Q: What does HSE06 give for C14H10N4O6S in P-1?
A: The calculated smallest valence-to-conduction band separation at the same k-point is 2.44 eV and the calculated energy gap including spin-orbit interaction is 2.40 eV.

Task: estimate the HSE06 result for hexagonal Cs₃TlPb₂(CO₃)₂AtF₃ in P-6m2, No. 187.
Answer: calculated smallest valence-to-conduction band separation at the same k-point 3.33 eV

Q: What does HSE06 give for trigonal NaBaIrF₆ in P312, No. 149?
A: The calculated smallest valence-to-conduction band separation at the same k-point is 4.76 eV, the calculated energy gap including spin-orbit interaction is 4.35 eV and the calculated minimum direct band gap with spin-orbit coupling is 4.37 eV.

Task: estimate the HSE06 result for Zr2OsPtSb2 in I-42d.
Answer: calculated smallest valence-to-conduction band separation at the same k-point 1.97 eV, calculated energy gap including spin-orbit interaction 1.66 eV and calculated minimum direct band gap with spin-orbit coupling 1.80 eV